Crystal	Symmetry	Case	Method	Remark	Result
K2BaPuBr8	P2/m	-	r2SCAN+U	-	magnitude of the Ba quadrupole coupling constant 76.0 MHz; max. NQR freq. (Ba) 41.6 MHz
CuSbS2	Cc	-	r²SCAN	-	Bader volume averaged over Cu sites 14.6 Å^3; Bader volume averaged over Sb sites 23.2 Å^3; Bader volume averaged over S sites 24.2 Å^3
Fe4Ni15Al	P4/mmm	-	r²SCAN	-	distance between the nearest iron and nickel atoms 2.46 Å; closest Ni–Ni contact distance 2.48 Å; distance between the nearest nickel and aluminum atoms 2.49 Å
monoclinic HfO₂	-	Ba incorporated on the Hf sublattice next to Zr incorporated on the Hf sublattice	HSE	shallow levels aren't counted	minimum stable defect charge q -2 e
TiV(PO4)3	R3c	-	r²SCAN	-	magnitude of the V quadrupole coupling constant 0.979 MHz; max. NQR freq. (V) 0.210 MHz; V_zz at the P nucleus 2.04 ×10²¹ V/m²; EFG asymmetry parameter η at the P site 0.96
AlGaSi₂As₂	Pmn2₁, #31	-	r2SCAN+rVV10	-	D_calc 3.86 g/cm^3; decomposition energy ΔE_d (compound minus competing phases) 23 meV atom⁻¹; cohesion energy 4.08 eV atom⁻¹
Sc2Co5NiB2	P4/mbm	-	r²SCAN	-	average volume per atom 10.9 Å^3/atom
Bi₂AgS₃Cl	P2₁/m, #11	-	r²SCAN	-	ε_∞ 10.4; RI 3.22; birefringence 0.553; below-gap reflectance 0.277; electronic dipole polarizability 30.0 Å³ per formula unit; max. polar LO freq. 307 1/cm
LiTiCO₇P	P2₁, #4	-	r²SCAN	-	effective electron mass in the b direction 3.5 m0; electron effective mass m_e* along the a direction 9.2 m0
Fr2YbAgCl6	Fm-3m	-	HSE	-	computed band gap 2.61 eV
HgMg₂S₃	Fdd2, #43	Li incorporated on the Hg sublattice, at the chemical potential limit most favorable to the defect	r2SCAN with HSE06 band edges	-	formation energy at the VBM for charge state +1 0.47 eV; formation energy at the VBM for charge state 0 1.07 eV; formation energy at the VBM for charge state -1 1.73 eV
ZrTi2Pt4Sb4	I-42m	-	r2SCAN shifted to the HSE06 gap	-	computed absorption onset energy minus bandgap 0.45 eV; energy at which direct absorption first reaches 10 per micrometre 2.24 eV; α_dir(589 nm) 2.8 per μm; maximum theoretical PV efficiency for a 0.5-micrometer-thick absorber (direct absorption only) 16.7 %